- FeCoP2 [Pmn21]: r2SCAN meta-GGA energy above hull (E_hull) 1 meV per atom, cohesive energy (E_coh) 4.52 eV per atom, N(EF) 0.24 per eV per atom, bare Sommerfeld coefficient 2.28 mJ/(mol K²), crystal density 6.58 g/cc
- Fe6NiGe6 [Immm]: r2SCAN meta-GGA energy above hull (E_hull) 120 meV per atom, cohesive energy (E_coh) 4.27 eV per atom, N(EF) 0.45 per eV per atom, bare Sommerfeld coefficient 13.8 mJ/(mol K²), crystal density 7.90 g/cc
- tetragonal Zr-Rh-Pd-Zn compound ZrRhPdZn [I4̄m2]: r2SCAN meta-GGA energy above hull (E_hull) 15 meV per atom, cohesive energy (E_coh) 4.93 eV per atom, N(EF) 0.32 per eV per atom, bare Sommerfeld coefficient 3.04 mJ/(mol K²), crystal density 9.68 g/cc
- monoclinic palladium platinum germanide (Pd₂PtGe₄) [C2/m]: r2SCAN meta-GGA energy above hull (E_hull) 66 meV per atom, cohesive energy (E_coh) 4.52 eV per atom, N(EF) 0.34 per eV per atom, bare Sommerfeld coefficient 5.60 mJ/(mol K²), crystal density 9.67 g/cc, formation energy per atom including spin-orbit coupling -0.310 eV per atom
- Zr4RhSi [I422]: r2SCAN meta-GGA energy above hull (E_hull) 28 meV per atom, cohesive energy (E_coh) 6.16 eV per atom, N(EF) 0.74 per eV per atom, bare Sommerfeld coefficient 10.50 mJ/(mol K²), crystal density 7.04 g/cc
- orthorhombic palladium copper antimonide (Pd₄CuSb) [Cmmm]: r2SCAN meta-GGA energy above hull (E_hull) 30 meV per atom, cohesive energy (E_coh) 4.10 eV per atom, N(EF) 0.41 per eV per atom, bare Sommerfeld coefficient 5.76 mJ/(mol K²), crystal density 11.03 g/cc, formation energy per atom including spin-orbit coupling -0.289 eV per atom
- Sr2Pd4Zn3Al [P-4m2]: r2SCAN meta-GGA energy above hull (E_hull) 31 meV per atom, cohesive energy (E_coh) 3.43 eV per atom, N(EF) 0.41 per eV per atom, bare Sommerfeld coefficient 9.7 mJ/(mol K²), crystal density 6.96 g/cc
- rhombohedral Sr-La-Ni compound SrLa₃Ni₈ [R3m]: r2SCAN meta-GGA energy above hull (E_hull) 76 meV per atom, cohesive energy (E_coh) 4.41 eV per atom, N(EF) 0.62 per eV per atom, bare Sommerfeld coefficient 17.5 mJ/(mol K²), crystal density 8.27 g/cc
- Ni12GeSi3 [P4/mmm]: r2SCAN meta-GGA energy above hull (E_hull) 1 meV per atom, cohesive energy (E_coh) 5.00 eV per atom, N(EF) 0.51 per eV per atom, bare Sommerfeld coefficient 19.4 mJ/(mol K²), crystal density 8.47 g/cc
- monoclinic gold indium telluride (AuInTe₄) [C2/m]: r²SCAN+rVV10 energy above hull (E_hull) 58 meV per atom, cohesive energy (E_coh) 2.90 eV per atom, N(EF) 0.38 per eV per atom, bare Sommerfeld coefficient 5.40 mJ/(mol K²), crystal density 7.89 g/cc, formation energy per atom including spin-orbit coupling -0.156 eV per atom
- Ba3Mn2O5F2 [I4/mmm]: r²SCAN+U energy above hull (E_hull) 24 meV per atom, N(EF) 0.04 per eV per atom, bare Sommerfeld coefficient 1.2 mJ/(mol K²), crystal density 5.97 g/cc
- monoclinic nickel titanium tin selenide (NiTiSnSe₃) [P2₁/m]: r²SCAN+rVV10 energy above hull (E_hull) 110 meV per atom, cohesive energy (E_coh) 4.31 eV per atom, N(EF) 0.13 per eV per atom, bare Sommerfeld coefficient 1.80 mJ/(mol K²), crystal density 6.13 g/cc, formation energy per atom including spin-orbit coupling -0.736 eV per atom
- hexagonal copper gold germanide (Cu₆AuGe) [P6̄m2]: r2SCAN meta-GGA energy above hull (E_hull) 13 meV per atom, cohesive energy (E_coh) 3.84 eV per atom, N(EF) 0.30 per eV per atom, bare Sommerfeld coefficient 5.68 mJ/(mol K²), crystal density 10.61 g/cc, formation energy per atom including spin-orbit coupling -0.015 eV per atom
- hexagonal Y-Al compound Y₅Al₃ [P6₃/mcm]: r2SCAN meta-GGA energy above hull (E_hull) 44 meV per atom, cohesive energy (E_coh) 4.25 eV per atom, N(EF) 1.20 per eV per atom, bare Sommerfeld coefficient 22.64 mJ/(mol K²), crystal density 3.94 g/cc
- cubic Ti-Mn-Fe-Ga compound TiMnFeGa [F4̄3m]: r2SCAN meta-GGA energy above hull (E_hull) 37 meV per atom, cohesive energy (E_coh) 4.12 eV per atom, N(EF) 0.51 per eV per atom, bare Sommerfeld coefficient 4.84 mJ/(mol K²), crystal density 6.93 g/cc
- tetragonal yttrium copper germanide (YCu₂Ge₂) [P4/nmm]: r2SCAN meta-GGA energy above hull (E_hull) 47 meV per atom, cohesive energy (E_coh) 4.44 eV per atom, N(EF) 0.35 per eV per atom, bare Sommerfeld coefficient 4.10 mJ/(mol K²), crystal density 7.15 g/cc
- monoclinic calcium uranium plutonium phosphide (Ca₂UPuP₄) [P2/m]: r2SCAN meta-GGA energy above hull (E_hull) 0.0 meV per atom, cohesive energy (E_coh) 4.70 eV per atom, N(EF) 0.26 per eV per atom, bare Sommerfeld coefficient 4.96 mJ/(mol K²), crystal density 5.91 g/cc, formation energy per atom including spin-orbit coupling -1.408 eV per atom
- cubic Ga-Bi compound GaBi [Fm3̄m]: r²SCAN+rVV10 energy above hull (E_hull) 135 meV per atom, cohesive energy (E_coh) 2.65 eV per atom, N(EF) 0.53 per eV per atom, bare Sommerfeld coefficient 2.50 mJ/(mol K²), crystal density 9.02 g/cc, formation energy per atom including spin-orbit coupling 0.109 eV per atom
- tetragonal zirconium germanide (Zr₂Ge) [I4/mmm]: r2SCAN meta-GGA energy above hull (E_hull) 57 meV per atom, cohesive energy (E_coh) 5.84 eV per atom, N(EF) 0.52 per eV per atom, bare Sommerfeld coefficient 3.66 mJ/(mol K²), crystal density 7.06 g/cc
- hexagonal calcium lanthanum palladium phosphide (CaLaPd₂P₂) [P6₃/mmc]: r2SCAN meta-GGA energy above hull (E_hull) 0.0 meV per atom, cohesive energy (E_coh) 4.80 eV per atom, N(EF) 0.23 per eV per atom, bare Sommerfeld coefficient 3.30 mJ/(mol K²), crystal density 6.15 g/cc
- cubic Ta-Tc-Ir-Ga compound TaTcIrGa [F4̄3m]: r2SCAN meta-GGA energy above hull (E_hull) 0.0 meV per atom, cohesive energy (E_coh) 6.66 eV per atom, N(EF) 0.03 per eV per atom, bare Sommerfeld coefficient 0.28 mJ/(mol K²), crystal density 15.03 g/cc, formation energy per atom including spin-orbit coupling -0.612 eV per atom
- tetragonal Hf-Zr-Zn compound HfZr₃Zn₄ [P4/mmm]: r2SCAN meta-GGA energy above hull (E_hull) 8 meV per atom, cohesive energy (E_coh) 3.97 eV per atom, N(EF) 0.17 per eV per atom, bare Sommerfeld coefficient 3.20 mJ/(mol K²), crystal density 8.16 g/cc, formation energy per atom including spin-orbit coupling -0.302 eV per atom
- Ni2InSi [P63/mmc]: r2SCAN meta-GGA energy above hull (E_hull) 53 meV per atom, cohesive energy (E_coh) 4.44 eV per atom, N(EF) 0.26 per eV per atom, bare Sommerfeld coefficient 2.48 mJ/(mol K²), crystal density 7.87 g/cc
- monoclinic calcium gold germanide (Ca₂Au₃Ge₂) [C2/m]: r2SCAN meta-GGA energy above hull (E_hull) 116 meV per atom, cohesive energy (E_coh) 3.75 eV per atom, N(EF) 0.31 per eV per atom, bare Sommerfeld coefficient 5.04 mJ/(mol K²), crystal density 9.34 g/cc, formation energy per atom including spin-orbit coupling -0.585 eV per atom